Q: What does optB86b-vdW give for GeBr2 (space group Pbcn)?
A: The unit cell volume is 368.4 Å³ and the number of atoms in the cell is 12.